DFT results

* CdHgMgTe3 in Cm: GGA-PBEsol wavenumber of the lowest-lying optical phonon at the Brillouin zone centre (negative if imaginary) 27.64 cm⁻¹